First-principles data

ordered Zr0.5Ti0.5B2 (P6/mmm, no. 191) by GGA-PBE => modulus of rigidity (G) 241 GPa, E-modulus 545 GPa